Computed values

Task: estimate the r²SCAN result for a neutral tellurium-on-silicon antisite defect (4-fold site) in a sheet of silicon telluride (30-site supercell).
Answer: height between the outermost atoms 3.761 Å, mean outward shift of the defect site's first shell of neighbours 0.244 Å and largest shift of a host atom 0.494 Å